DFT results

| formula | symmetry | functional | Vzz at the Sr nucleus [×10²¹ V/m²] | EFG asymmetry parameter η at the Sr site | magnitude of e²qQ/h at the Sr site [MHz] | highest Sr NQR frequency [MHz] | Vzz at the Zn nucleus [×10²¹ V/m²] | EFG asymmetry parameter η at the Zn site |
|---|---|---|---|---|---|---|---|---|
| orthorhombic Sr2Pd5Zn4 | Fmmm, No. 69 | r²SCAN | -3.51 | 0.52 | 25.9 | 4.21 | -7.44 | 0.34 |